Simulation summary

- Mg3Hg2 (space group P4/mbm): r2SCAN total spin moment per formula unit 0.00 μB